DFT results

Q: What does GGA-PBEsol give for Be2SSe (I-42d)?
A: The cell volume V is 249.1 Å³ and the number of formula units Z is 4.

Q: What does HSE06 give for h-YInO₃?
A: The cell volume V (30 atoms) is 417.9 Å³ and the volume per atom is 13.93 Å³.